Al2Pd2MgBa in P-3m1 / r2SCAN+SOC / conventional cell volume (Z = 1): 134.1 Å³
NbN (niobium nitride) in P63mc / DFT-PBEsol / conventional cell volume: 51.18 Å³ / number of formula units Z: 2 / volume per atom: 12.80 Å³
CuMgBa in P4/nmm / DFT-PBEsol / conventional cell volume (6 atoms): 169.8 Å³ / volume per atom: 28.30 Å³
Sm2La3Ca11O14 in P4/mmm / r2SCAN0 / conventional cell volume (Z = 1): 468.3 Å³
AlGa8Pd6 in R-3 / MACE-MPA-0 (machine-learned potential) / conventional cell volume (hexagonal axes): 749.2 Å³ / number of atoms in the cell: 45
ordered Sn0.25Ge0.75S1.5Se0.5 in R-3m / DFT (LDA) / conventional cell volume (hexagonal axes): 730.3 Å³ / number of atoms in the cell: 36
BaPbScTiO6 in F-43m / SevenNet-l3i5 (machine-learned potential) / conventional cell volume: 544.2 Å³ / number of formula units Z: 4
Be5Zr3Si in P-6m2 / DFT-r2SCAN / conventional cell volume: 125.0 Å³ / number of formula units Z: 1
Ag3Y3Cd4Mg2 in Imm2 / OFR2 / conventional cell volume (Z = 2): 502.9 Å³
Zn3Hg4Se2Te5 in R3m / SOGGA / conventional cell volume (hexagonal axes, 42 atoms): 1246 Å³ / volume per atom: 29.66 Å³
PbIn2UCl8 in P2/m / r2SCAN+rVV10 / conventional cell volume (Z = 1): 372.7 Å³
V3Re in P4/mmm / PET-OMat-S (machine-learned potential) / conventional cell volume (4 atoms): 54.80 Å³
Sn4GePb3 in Pmm2 / HSE03 / conventional cell volume (8 atoms): 288.8 Å³
AlIn3N3As in P3m1 / PET-OMat-S (machine-learned potential) / conventional cell volume (Z = 1): 137.4 Å³
NiPtCoMn in Pmmm / BLYP / conventional cell volume (4 atoms): 53.52 Å³ / volume per atom: 13.38 Å³
Cs2AuCuTeSe in P1 / DFT-HSE06 / conventional cell volume (6 atoms): 254.3 Å³